DFT results

| compound | symmetry | case | functional | remark | result |
|---|---|---|---|---|---|
| tetragonal CsBr2F | P4/mmm | - | r2SCAN+rVV10 | - | energy of formation -1.51 eV/atom |
| cubic CoZnSb | F-43m | - | DFT-r2SCAN | - | plasma frequency 6.18 eV; rms Fermi velocity 5.96 ×10⁵ m/s; resistivity times mean free path 7.83 ×10⁻¹⁶ Ω m² |
| triclinic Na2GaTiCl6 | P1 | - | r2SCAN+U+rVV10 | - | volume 24.9 Å³/atom |
| BiMg2ZrO6 | R3 | - | DFT-r2SCAN | - | other spins edge below the valence band top 1.36 eV; other spins edge above the conduction band bottom 3.77 eV |
| monoclinic Sr2Al2Si | C2/m | - | DFT-r2SCAN | - | elastic constant (C44) 45.1 GPa; elastic constant (C55) 39.8 GPa; elastic constant (C66) 29.0 GPa; elastic constant (C15) -4.7 GPa; elastic constant (C25) 0.2 GPa; elastic constant (C35) -14.8 GPa |
| rhombohedral Mg2LaTaO6 | R-3 | - | HSE06+BSE | doubtful | binding energy of the lowest direct exciton 1.267 eV; energy of the lowest bright exciton 4.875 eV; refractive index at 589 nm with excitons 2.045 |
| RhPtZn6 | Fmmm | - | DFT-r2SCAN | - | states at Fermi level with spin-orbit coupling 0.32 per eV per atom; cohesive energy with spin-orbit coupling 2.71 eV/atom |
| triclinic C22H30CdCl2N10O6S2 | P-1 | - | r2SCAN+rVV10 | - | volume 10.2 Å³/atom |
| rhombohedral NaScSeS | R3m | - | DFT-r2SCAN | - | bulk over shear modulus 1.48; longitudinal sound speed 5.34 km/s; transverse sound speed 3.18 km/s; mean sound speed 3.52 km/s; Debye temperature 377 K; minimum lattice thermal conductivity 0.84 W/(m K) |
| monoclinic Tl2CeCu2S4 | C2/m | - | DFT-HSE06 | - | calculated band gap 1.50 eV |
| tetragonal LaFeSn3 | I4mm | - | DFT-r2SCAN | - | states at Fermi level with spin-orbit coupling 0.46 per eV per atom |
| wurtzite AlN | P63mc | interstitial Co | r2SCAN with HSE06 band edges | further charges may be stable | transition level above valence band (+3/+2) 0.76 eV; transition level below conduction band (+3/+2) 4.84 eV; transition level above valence band (+2/+1) 1.42 eV; transition level below conduction band (+2/+1) 4.18 eV; transition level above valence band (+1/0) 4.16 eV; transition level below conduction band (+1/0) 1.44 eV |
| MgCr4S8 | R3m | - | DFT-r2SCAN | - | log moment slope with log volume 0.53; hydrostatic bulk modulus 60.2 GPa |
| monoclinic RbSbSiS4 | P21/m | - | r2SCAN + spin-orbit coupling | - | valence spin splitting 0.00 meV; valence spin splitting coefficient α 0.00 eV Å; conduction spin splitting 0.00 meV; conduction spin splitting coefficient α 0.00 eV Å |
| cubic La2Rh2O7 | Fd-3m | - | DFT-r2SCAN | - | shear modulus 75.3 GPa; Young's modulus 199 GPa; Poisson ratio 0.32; density 6.91 g/cm³; hydrostatic bulk modulus 189 GPa; universal anisotropy index 0.07 |
| CaMoF6 | R-3 | - | r2SCAN+U | - | other spins edge below the valence band top 3.08 eV; other spins edge above the conduction band bottom 1.13 eV |
| R-3m PdCoO2(01-12) on R-3m CuAlO2(01-12) | - | - | r2SCAN+rVV10 | - | shortest distance across 1.87 Å; interface dipole 0.606 eV |
| CsGdHgSe3 | Cmcm | - | r2SCAN+rVV10 | - | energy of formation -1.45 eV/atom |
| YGeNO2 | Imma | - | BEEF-vdW | without LO-TO splitting | top optical phonon 718 cm-1 |
| fischesserite Ag3AuSe2 | - | substitutional As impurity at the Se site (AsSe), under the most favorable growth conditions for the defect | r2SCAN with HSE06 band edges | - | formation energy with Fermi level at valence band top (charge 0) 1.16 eV; formation energy with Fermi level at valence band top (charge -1) 1.32 eV |
| Fd-3m La2Hf2O7(110) on Fm-3m Al(110) | - | - | r2SCAN+rVV10 | an idealized interface; this method failed its lab check | inverse interface capacitance with frozen ions 4.4 m²/F; added equivalent oxide thickness with frozen ions 1.5 Å |
| amorphous As35Ge23Se42 | - | - | r2SCAN+rVV10 | a learned potential made the glass; this method failed its lab check; its conductivities tend to be low | Allen-Feldman thermal conductivity at 300 K 0.157 W/(m K); thermal diffusivity at 300 K 0.115 mm²/s |
| ZnSe(110) [F-43m]/Ga2AsP(100) [P-4m2] [zincblende (110)] heterostructure | - | - | r2SCAN+rVV10 with HSE06 band edges | not checked against measurements | valence offset (film less substrate) -0.82 eV; conduction offset (film less substrate) -0.24 eV |
| orthorhombic SrNb2O4 | Pbcm | neutral Sr monovacancy (VSr), μ_Sr at the Sr-rich limit | DFT-r2SCAN | - | unrelaxed formation energy 4.20 eV; change of net moment 0.0 μB |